First-principles data

r²SCAN run on Ra₂LaBiO₆ (R3̄) finished: Vzz(Bi) = 0.43 ×10²¹ V/m², asymmetry parameter of the electric field gradient at Bi = 0.00, Bi quadrupolar coupling magnitude = 4.36 MHz, highest zero-field quadrupole resonance frequency of the Bi nuclei = 0.727 MHz, Vzz(O) = 7.64 ×10²¹ V/m², asymmetry parameter of the electric field gradient at O = 0.09
r2SCAN+rVV10 run on C₁₆H₁₉ClFN (P1̄) finished: Vzz(N) = -3.23 ×10²¹ V/m², asymmetry parameter of the electric field gradient at N = 0.10, N quadrupolar coupling magnitude = 1.60 MHz, highest zero-field quadrupole resonance frequency of the N nuclei = 1.24 MHz, Vzz(Cl) = 2.94 ×10²¹ V/m², asymmetry parameter of the electric field gradient at Cl = 0.21
r²SCAN run on Pr₂Rh₃Si (R3̄m) finished: Vzz(Rh) = 8.91 ×10²¹ V/m², asymmetry parameter of the electric field gradient at Rh = 0.69, Vzz(Si) = -1.54 ×10²¹ V/m², asymmetry parameter of the electric field gradient at Si = 0.00
r2SCAN+rVV10 run on C12H12GdNaO12 (C2221) finished: Vzz(Na) = -0.70 ×10²¹ V/m², asymmetry parameter of the electric field gradient at Na = 0.28, Na quadrupolar coupling magnitude = 1.75 MHz, highest zero-field quadrupole resonance frequency of the Na nuclei = 0.888 MHz, Vzz(Gd) = -7.33 ×10²¹ V/m², asymmetry parameter of the electric field gradient at Gd = 0.85
r2SCAN+rVV10 run on CoV₂S₆ (C2/m) finished: Vzz(Co) = -5.75 ×10²¹ V/m², asymmetry parameter of the electric field gradient at Co = 0.38, Co quadrupolar coupling magnitude = 58.4 MHz, highest zero-field quadrupole resonance frequency of the Co nuclei = 12.3 MHz, Vzz(V) = -1.88 ×10²¹ V/m², asymmetry parameter of the electric field gradient at V = 0.62
r²SCAN run on Pb2TeO5 (C2/c) finished: Vzz(Pb) = 13.5 ×10²¹ V/m², asymmetry parameter of the electric field gradient at Pb = 0.13, Vzz(Te) = 20.0 ×10²¹ V/m², asymmetry parameter of the electric field gradient at Te = 0.14
r²SCAN run on K₂Lu(CO₃)(PO₄) (P2₁/m) finished: Vzz(K) = -1.34 ×10²¹ V/m², asymmetry parameter of the electric field gradient at K = 0.71, K quadrupolar coupling magnitude = 1.96 MHz, highest zero-field quadrupole resonance frequency of the K nuclei = 1.06 MHz, Vzz(Lu) = 6.39 ×10²¹ V/m², asymmetry parameter of the electric field gradient at Lu = 0.57
r²SCAN run on Au₃SbS₃ (R3c) finished: Vzz(Sb) = -21.8 ×10²¹ V/m², asymmetry parameter of the electric field gradient at Sb = 0.00, Sb quadrupolar coupling magnitude = 286 MHz, highest zero-field quadrupole resonance frequency of the Sb nuclei = 85.7 MHz, Vzz(S) = -9.66 ×10²¹ V/m², asymmetry parameter of the electric field gradient at S = 0.58
r2SCAN+rVV10 run on ordered Sn₀.₇₅Ge₀.₂₅S (Pm) finished: Vzz(Ge) = -8.64 ×10²¹ V/m², asymmetry parameter of the electric field gradient at Ge = 0.27, Ge quadrupolar coupling magnitude = 40.9 MHz, highest zero-field quadrupole resonance frequency of the Ge nuclei = 6.78 MHz
r²SCAN run on SrTeO₄ (I4₁/a) finished: Vzz(Sr) = -0.94 ×10²¹ V/m², asymmetry parameter of the electric field gradient at Sr = 0.00, Sr quadrupolar coupling magnitude = 6.96 MHz, highest zero-field quadrupole resonance frequency of the Sr nuclei = 1.16 MHz, Vzz(Te) = 4.43 ×10²¹ V/m², asymmetry parameter of the electric field gradient at Te = 0.00
r²SCAN run on K₃RaCu₇S₆ (C2/m) finished: Vzz(Ra) = 0.81 ×10²¹ V/m², asymmetry parameter of the electric field gradient at Ra = 0.58
r²SCAN run on Ti₆RhZn₅ (Immm) finished: Vzz(Rh) = 1.52 ×10²¹ V/m², asymmetry parameter of the electric field gradient at Rh = 0.18
r2SCAN+rVV10 run on C₇H₇ClO₄ (P1̄) finished: Vzz(Cl) = 35.4 ×10²¹ V/m², asymmetry parameter of the electric field gradient at Cl = 0.07, Cl quadrupolar coupling magnitude = 70.0 MHz, highest zero-field quadrupole resonance frequency of the Cl nuclei = 35.0 MHz
r2SCAN+rVV10 run on SrLaPS (R3m) finished: Vzz(Sr) = -0.62 ×10²¹ V/m², asymmetry parameter of the electric field gradient at Sr = 0.00, Sr quadrupolar coupling magnitude = 4.56 MHz, highest zero-field quadrupole resonance frequency of the Sr nuclei = 0.760 MHz, Vzz(La) = 3.16 ×10²¹ V/m², asymmetry parameter of the electric field gradient at La = 0.00
r2SCAN+rVV10 run on BaAs3 (C2/m) finished: Vzz(Ba) = -4.20 ×10²¹ V/m², asymmetry parameter of the electric field gradient at Ba = 0.67, Ba quadrupolar coupling magnitude = 24.0 MHz, highest zero-field quadrupole resonance frequency of the Ba nuclei = 12.9 MHz
r²SCAN run on AgSbO₃ (C2/m) finished: Vzz(Ag) = 6.63 ×10²¹ V/m², asymmetry parameter of the electric field gradient at Ag = 0.80, Vzz(Sb) = 4.36 ×10²¹ V/m², asymmetry parameter of the electric field gradient at Sb = 0.65, Sb quadrupolar coupling magnitude = 57.3 MHz, highest zero-field quadrupole resonance frequency of the Sb nuclei = 16.0 MHz
r2SCAN+rVV10 run on Cs2CuBr3 (C2/c) finished: Vzz(Cs) = 5.42 ×10²¹ V/m², asymmetry parameter of the electric field gradient at Cs = 0.14, Cs quadrupolar coupling magnitude = 0.450 MHz, highest zero-field quadrupole resonance frequency of the Cs nuclei = 0.096 MHz, Vzz(Cu) = 10.9 ×10²¹ V/m², asymmetry parameter of the electric field gradient at Cu = 0.05
r²SCAN run on Yb₂AmTaO₆ (P2₁/c) finished: Vzz(Ta) = -11.1 ×10²¹ V/m², asymmetry parameter of the electric field gradient at Ta = 0.59, Ta quadrupolar coupling magnitude = 854 MHz, highest zero-field quadrupole resonance frequency of the Ta nuclei = 176 MHz
r²SCAN run on CaMgAgZn₂ (Imm2) finished: Vzz(Ca) = 1.65 ×10²¹ V/m², asymmetry parameter of the electric field gradient at Ca = 0.09, Ca quadrupolar coupling magnitude = 1.63 MHz, highest zero-field quadrupole resonance frequency of the Ca nuclei = 0.348 MHz, Vzz(Mg) = -0.37 ×10²¹ V/m², asymmetry parameter of the electric field gradient at Mg = 0.80
r²SCAN run on Y₂ZrNi₂ (Immm) finished: Vzz(Ni) = 5.23 ×10²¹ V/m², asymmetry parameter of the electric field gradient at Ni = 0.93, Ni quadrupolar coupling magnitude = 20.5 MHz, highest zero-field quadrupole resonance frequency of the Ni nuclei = 11.6 MHz
r2SCAN+rVV10 run on Rb₂MnPu₂Se₆ (C2/m) finished: Vzz(Rb) = -5.36 ×10²¹ V/m², asymmetry parameter of the electric field gradient at Rb = 0.05, Rb quadrupolar coupling magnitude = 17.3 MHz, highest zero-field quadrupole resonance frequency of the Rb nuclei = 8.65 MHz, Vzz(Mn) = 0.50 ×10²¹ V/m², asymmetry parameter of the electric field gradient at Mn = 0.90
r²SCAN run on Ca₂Pt₃Ge₅ (Ibam) finished: Vzz(Ca) = -1.22 ×10²¹ V/m², asymmetry parameter of the electric field gradient at Ca = 0.53, Ca quadrupolar coupling magnitude = 1.20 MHz, highest zero-field quadrupole resonance frequency of the Ca nuclei = 0.250 MHz
r2SCAN+rVV10 run on K₂InI₃ (Immm) finished: Vzz(K) = -0.066 ×10²¹ V/m², asymmetry parameter of the electric field gradient at K = 0.86, K quadrupolar coupling magnitude = 0.096 MHz, highest zero-field quadrupole resonance frequency of the K nuclei = 0.054 MHz, Vzz(In) = -0.90 ×10²¹ V/m², asymmetry parameter of the electric field gradient at In = 0.03
r²SCAN run on Ni₂Ge (Pnma) finished: Vzz(Ge) = 7.58 ×10²¹ V/m², asymmetry parameter of the electric field gradient at Ge = 0.24, Ge quadrupolar coupling magnitude = 35.9 MHz, highest zero-field quadrupole resonance frequency of the Ge nuclei = 5.96 MHz
r²SCAN run on Sr2ZnSi2 (C2/m) finished: Vzz(Zn) = 6.45 ×10²¹ V/m², asymmetry parameter of the electric field gradient at Zn = 0.06, Zn quadrupolar coupling magnitude = 19.0 MHz, highest zero-field quadrupole resonance frequency of the Zn nuclei = 5.71 MHz
r²SCAN run on ordered TiTa₀.₅Nb₁.₅ (P1̄) finished: Vzz(Ta) = 3.13 ×10²¹ V/m², asymmetry parameter of the electric field gradient at Ta = 0.59, Ta quadrupolar coupling magnitude = 240 MHz, highest zero-field quadrupole resonance frequency of the Ta nuclei = 49.5 MHz
r²SCAN run on Ca2AgBiS4 (Fmm2) finished: Vzz(Bi) = -5.63 ×10²¹ V/m², asymmetry parameter of the electric field gradient at Bi = 0.58, Bi quadrupolar coupling magnitude = 57.4 MHz, highest zero-field quadrupole resonance frequency of the Bi nuclei = 9.31 MHz
r2SCAN+rVV10 run on C₁₅H₁₅BrN₄ (P2₁/m) finished: Vzz(Br) = 2.16 ×10²¹ V/m², asymmetry parameter of the electric field gradient at Br = 0.08, Br quadrupolar coupling magnitude = 16.1 MHz, highest zero-field quadrupole resonance frequency of the Br nuclei = 8.07 MHz
r²SCAN run on PbAuAsO₄ (P2/c) finished: Vzz(Pb) = -22.1 ×10²¹ V/m², asymmetry parameter of the electric field gradient at Pb = 0.42, Vzz(As) = 3.24 ×10²¹ V/m², asymmetry parameter of the electric field gradient at As = 0.98, As quadrupolar coupling magnitude = 24.4 MHz, highest zero-field quadrupole resonance frequency of the As nuclei = 14.0 MHz
r²SCAN run on Mg₃AgGa (C2/m) finished: Vzz(Ag) = -1.71 ×10²¹ V/m², asymmetry parameter of the electric field gradient at Ag = 0.09, Vzz(Ga) = 2.62 ×10²¹ V/m², asymmetry parameter of the electric field gradient at Ga = 0.73, Ga quadrupolar coupling magnitude = 10.8 MHz, highest zero-field quadrupole resonance frequency of the Ga nuclei = 5.87 MHz
r²SCAN run on K4Au7Ge2 (R-3m) finished: Vzz(Ge) = 2.64 ×10²¹ V/m², asymmetry parameter of the electric field gradient at Ge = 0.00, Ge quadrupolar coupling magnitude = 12.5 MHz, highest zero-field quadrupole resonance frequency of the Ge nuclei = 2.08 MHz
r2SCAN+rVV10 run on Y6SiTe5 (C2/m) finished: Vzz(Si) = -0.12 ×10²¹ V/m², asymmetry parameter of the electric field gradient at Si = 0.86